Computed values

Compound; Space group; Method; Distance to the next valence band [eV]
C6H2NF5; Cc, monoclinic; r2SCAN+rVV10; 0.19
monoclinic titanium(IV) bromide; -; r2SCAN+rVV10; 0.00